First-principles data

Within AFQMC on cohesion (against r2SCAN+rVV10), AgCuIBr (R3m) is found to have a cohesive energy correction ΔE_coh from AFQMC of -0.12 eV atom⁻¹.